Computed values

VCo3Li2O8 (space group R-3m, #166) was studied in r2SCAN+U, where its total magnetic moment equals 0.00 μB/formula unit.